First-principles data

Task: estimate the MACE-MPA-0+D3(BJ) (machine-learned potential) result for CdPbBr2I2 [#12].
Answer: lowest zone-center optical phonon frequency (negative if imaginary) 30.03 cm^-1

Q: What does r2SCAN give for Al2Ga4N4SbP [#8] (+3% isotropic strain within the (100) plane)?
A: The lowest zone-center optical phonon frequency (negative if imaginary) is 97.30 cm^-1.

Q: What does MACE-MPA-0 (machine-learned potential) give for calcium yttrium titanium phosphide (CaY2TiP4) [#10]?
A: The lowest zone-center optical phonon frequency (negative if imaginary) is 66.52 cm^-1.

Q: What does PET-OMAD-S (machine-learned potential) give for hafnium molybdenum nitride (Hf3MoN4) [#25]?
A: The lowest zone-center optical phonon frequency (negative if imaginary) is 119.1 cm^-1.

Q: What does r2SCAN+D3(BJ) give for Pt2TiSe4Te2 [#164] (uniaxial strain ∥ [11-20]: -1%)?
A: The lowest zone-center optical phonon frequency (negative if imaginary) is 26.22 cm^-1.

Q: What does PBEsol give for SrAg2PtGe [I4mm]?
A: The lowest zone-center optical phonon frequency (negative if imaginary) is 80.65 cm^-1, the e-ph resistivity at 300 K (I ∥ ab) is 24.73 μΩ-cm, the phonon-limited electrical resistivity ρ_c at 300 K is 15.76 μΩ-cm, the e-ph coupling constant is 0.418 and the electron mean free path (EMFP) at 300 K is 7.575 nm.

Q: What does PBEsol give for Ba2ZnWS6 [Fm-3m]?
A: The lowest zone-center optical phonon frequency (negative if imaginary) is -97.99 cm^-1.

Q: What does HSE06+D3 give for Sr2TeI2 [#164] (+1% isotropic strain within the (0001) plane)?
A: The lowest zone-center optical phonon frequency (negative if imaginary) is 42.23 cm^-1.

Task: estimate the PBEsol result for yttrium titanium boride (YTiB4) [#191].
Answer: lowest zone-center optical phonon frequency (negative if imaginary) 225.0 cm^-1, e-ph resistivity at 300 K (I ∥ ab) 6.691 μΩ-cm, phonon-limited electrical resistivity ρ_c at 300 K 10.84 μΩ-cm, e-ph coupling constant 0.252 and electron mean free path (EMFP) at 300 K 15.94 nm

Task: estimate the rev-vdW-DF2 result for Ni3Al [Fm-3m].
Answer: lowest zone-center optical phonon frequency (negative if imaginary) 184.7 cm^-1

Task: estimate the optB86b-vdW result for zirconium telluride (ZrTe2) [#166].
Answer: lowest zone-center optical phonon frequency (negative if imaginary) 96.35 cm^-1

Task: estimate the r2SCAN result for MgCd2Zn4O7 [Cm] (+1% biaxial strain in the (001) plane, other dimensions held).
Answer: lowest zone-center optical phonon frequency (negative if imaginary) 49.09 cm^-1

Q: What does GFN1-xTB (tight binding) give for SnGe2Si5 [Pmm2] (-3.6% biaxial strain in the (100) plane)?
A: The lowest zone-center optical phonon frequency (negative if imaginary) is 39.39 cm^-1.

Task: estimate the PBEsol result for Cd3Mg2STe4 [#160].
Answer: lowest zone-center optical phonon frequency (negative if imaginary) 20.66 cm^-1

Task: estimate the PBEsol result for the Cu-Zn-Al compound Cu4ZnAl [#12] (+1.5% isotropic strain within the (100) plane).
Answer: lowest zone-center optical phonon frequency (negative if imaginary) 119.4 cm^-1

Task: estimate the PBEsol result for lead hafnium titanium oxide (Pb3HfTi2O9) [#99].
Answer: lowest zone-center optical phonon frequency (negative if imaginary) 30.27 cm^-1, ⟨ε_∞⟩ 6.849, n_avg (long-wavelength limit, mean over directions) 2.617 and refractive index difference n_e − n_o -0.093

Q: What does MACE-MPA-0 (machine-learned potential) give for Cr3W3C2N4 [#156]?
A: The lowest zone-center optical phonon frequency (negative if imaginary) is -138.1 cm^-1.

Task: estimate the r2SCAN result for Sc4SiSe3 [#139] (under uniaxial strain of +2% in the [100] direction, other dimensions fixed).
Answer: lowest zone-center optical phonon frequency (negative if imaginary) 99.45 cm^-1

Q: What does BEEF-vdW give for aluminum nitride (AlN) [#216] (+3.6% shear, axes [001] and [110])?
A: The lowest zone-center optical phonon frequency (negative if imaginary) is 623.9 cm^-1.

Task: estimate the PBEsol result for wurtzite-derived MoZn3N4.
Answer: lowest zone-center optical phonon frequency (negative if imaginary) 104.2 cm^-1, ⟨ε_∞⟩ 7.808 and n_avg (long-wavelength limit, mean over directions) 2.794

Q: What does r2SCAN give for lanthanum zirconium palladium germanide (LaZrPd2Ge2) [#164] (fixed LaZrNi2Ge2 cell)?
A: The lowest zone-center optical phonon frequency (negative if imaginary) is -89.25 cm^-1.

Task: estimate the PET-OMat-S (machine-learned potential) result for the Zr-Co compound Zr2Co [#139] (fixed Ti2Co cell).
Answer: lowest zone-center optical phonon frequency (negative if imaginary) 190.9 cm^-1

Task: estimate the PBEsol result for yttrium phosphide (YP5) [#11] (under uniaxial strain of +1.6% in the [010] direction, other dimensions fixed).
Answer: lowest zone-center optical phonon frequency (negative if imaginary) 103.1 cm^-1

Q: What does HISS give for AuY2LiO2Te2 [#115] (under uniaxial strain of +2.4% in the [100] direction, other dimensions fixed)?
A: The lowest zone-center optical phonon frequency (negative if imaginary) is 29.24 cm^-1.

Q: What does r2SCAN give for Si3Se4 [#55] (uniaxial strain ∥ [010]: -0.8%)?
A: The lowest zone-center optical phonon frequency (negative if imaginary) is 37.44 cm^-1.

Task: estimate the r2SCAN result for the Hf-Pt-Pd compound Hf4PtPd [#123].
Answer: lowest zone-center optical phonon frequency (negative if imaginary) 58.73 cm^-1

Q: What does r2SCAN give for SnGe8C [#160]?
A: The lowest zone-center optical phonon frequency (negative if imaginary) is 42.87 cm^-1.

Task: estimate the PET-MAD-S 1.6 (machine-learned potential) result for δ-SnAu.
Answer: lowest zone-center optical phonon frequency (negative if imaginary) 47.73 cm^-1

Task: estimate the MEAM (force field) result for the Fe-Pd compound FePd [#166].
Answer: lowest zone-center optical phonon frequency (negative if imaginary) 90.82 cm^-1

Q: What does optB88-vdW give for YZrPb [P4/nmm]?
A: The lowest zone-center optical phonon frequency (negative if imaginary) is 55.52 cm^-1.

Task: estimate the PET-MAD-S 1.6 (machine-learned potential) result for Zn3Cd2S2Te3 [#160].
Answer: lowest zone-center optical phonon frequency (negative if imaginary) 24.37 cm^-1, direction-averaged lattice contribution to the thermal conductivity at 300 K 3.268 W m⁻¹ K⁻¹, 300 K lattice thermal conductivity (LTC) transverse to the c axis 3.738 W m⁻¹ K⁻¹, c-axis component of the lattice thermal conductivity tensor at 300 K 2.326 W m⁻¹ K⁻¹ and directionally averaged lattice thermal conductivity at 300 K without isotope scattering 3.324 W m⁻¹ K⁻¹

Q: What does rVV10 give for InAl2Se3 [C2/m]?
A: The lowest zone-center optical phonon frequency (negative if imaginary) is 46.54 cm^-1.